Computed values

Zn2SiO5 (space group Imm2) | r²SCAN | c_V(298 K): 0.587 J g⁻¹ K⁻¹
CH5ClNO3PZn (space group P21/c, No. 14) | r2SCAN+rVV10 | c_V(298 K): 0.753 J g⁻¹ K⁻¹
BiO6RhSr3 (space group R-3c, No. 167) | r²SCAN | c_V(298 K): 0.349 J g⁻¹ K⁻¹
Rb2NiF6 (space group Fm-3m) | r2SCAN+U | c_V(298 K): 0.544 J g⁻¹ K⁻¹
scheelite O4ScV | r²SCAN | c_V(298 K): 0.680 J g⁻¹ K⁻¹
rock-salt BaS | r2SCAN+rVV10 | c_V(298 K): 0.283 J g⁻¹ K⁻¹
Cu3S2Te2V (space group Cmm2, No. 35) | r²SCAN | c_V(298 K): 0.326 J g⁻¹ K⁻¹
Ge4O9Sn (space group C2, No. 5) | r²SCAN | c_V(298 K): 0.457 J g⁻¹ K⁻¹
Tm2Ge2O7 (space group P41212) | r²SCAN | c_V(298 K): 0.343 J g⁻¹ K⁻¹
CsNaS (space group P4/nmm) | r2SCAN+rVV10 | c_V(298 K): 0.382 J g⁻¹ K⁻¹
Péligot's salt (ClCrKO3) | r²SCAN | c_V(298 K): 0.676 J g⁻¹ K⁻¹
O4PbRb4 (space group P-1, No. 2) | r²SCAN | c_V(298 K): 0.333 J g⁻¹ K⁻¹
Ag3NbS4 (space group P-43m, No. 215) | r2SCAN+rVV10 | c_V(298 K): 0.334 J g⁻¹ K⁻¹
hexagonal F6GeK2 (space group P63mc, No. 186) | r²SCAN | c_V(298 K): 0.711 J g⁻¹ K⁻¹
Ba5S6Sr (space group C2/m, No. 12) | r2SCAN+rVV10 | c_V(298 K): 0.297 J g⁻¹ K⁻¹
AgGaSe2 (space group P-4m2, No. 115) | r2SCAN+rVV10 | c_V(298 K): 0.284 J g⁻¹ K⁻¹
Zn4B6O12S (space group I-43m) | r²SCAN | c_V(298 K): 0.592 J g⁻¹ K⁻¹
Ho3NdS6 (space group P21/m, No. 11) | r²SCAN | c_V(298 K): 0.278 J g⁻¹ K⁻¹
Sr2CuO2Br (space group R-3m) | r²SCAN | c_V(298 K): 0.376 J g⁻¹ K⁻¹
C3Ca3Se (space group P1, No. 1) | r²SCAN | c_V(298 K): 0.587 J g⁻¹ K⁻¹
BiNaO2 (space group C2/c, No. 15) | r²SCAN | c_V(298 K): 0.329 J g⁻¹ K⁻¹
AgScSe4Zr (space group Imma, No. 74) | r2SCAN+rVV10 | c_V(298 K): 0.297 J g⁻¹ K⁻¹
MgSSeZn (space group P3m1, No. 156) | r²SCAN | c_V(298 K): 0.454 J g⁻¹ K⁻¹
KP (space group P212121, No. 19) | r2SCAN+rVV10 | c_V(298 K): 0.661 J g⁻¹ K⁻¹